DFT results

r2SCAN+rVV10 predicts that the gallium zirconium sulfide GaZrS3 in P-3m1 has a conventional cell volume (Z = 4) of 447.2 Å³.
HSE12 predicts that Mo3Si5Ge in C2 has a unit cell volume of 240.5 Å³ and a number of formula units Z of 2.
r2SCAN meta-GGA gives CaHOBr in P63mc a volume of the conventional unit cell of 138.6 Å³ and a number of formula units Z of 2.
r2SCAN meta-GGA predicts that Dy3Tl5 intermetallic in Cmcm has a conventional cell volume of 843.8 Å³ and a number of atoms in the cell of 32.
PET-MAD-S 1.6 (machine-learned potential) gives the gallium aluminum nitride GaAlN2 in Pmc21 a volume of the unit cell of 87.18 Å³, a number of formula units Z of 2 and a volume per atom of 10.90 Å³.
r2SCAN meta-GGA predicts that the strontium yttrium gold selenide SrYAuSe3 in Cmcm has a conventional cell volume of 612.3 Å³ and a number of atoms in the cell of 24.
r2SCAN meta-GGA gives the sodium lithium magnesium chloride NaLiMgCl4 in P2/m a unit cell volume (Z = 1) of 151.7 Å³.
r2SCAN meta-GGA predicts that Mg4HfPd15 in P4/mmm has a volume of the conventional unit cell of 306.8 Å³ and a number of atoms in the cell of 20.